Computed values

| Compound | Space group | Case | Functional | Remark | Mean electron mass [m_e] |
|---|---|---|---|---|---|
| ErPrS$_3$ | P2$_1$/m | - | r2SCAN | - | 0.46 |
| PuScCsBr$_6$ | C2 | - | r2SCAN+rVV10 | - | 13.00 |
| ScMgKS$_3$ | P2$_1$/m | - | r2SCAN+rVV10 | - | 1.00 |
| ordered In$_{0.25}$Ga$_{0.625}$Al$_{0.125}$As | P3m1 | - | r2SCAN | - | 0.05 |
| hexagonal gallium telluride | - | - | r2SCAN+rVV10 | - | 0.27 |
| tetragonal calcium titanate | I4/mcm | +0.8% [100] uniaxial strain | HSE06 | doubtful | 0.77 |
| NbCo$_2$Sr$_3$O$_9$ | C2 | - | r2SCAN+U | - | 1.00 |
| TiMgTlCl$_6$ | Cc | - | r2SCAN+U+rVV10 | - | 11.00 |
| Al$_7$BN$_8$ | Cm | - | r2SCAN | - | 0.46 |
| ordered Cs$_2$Te$_{0.5}$Se$_{0.5}$S$_2$ | Cm | - | N12 | - | 0.65 |
| SnAl$_2$Te | I$\bar{4}$2d | - | HSE06 | doubtful | 0.18 |
| PdCoBi$_2$O$_6$ | P2$_1$/c | - | r2SCAN+U | - | 1.20 |